First-principles data

* CsBiH (C2/m): r²SCAN average Bi-site bond length (first coordination sphere) 1.831 Å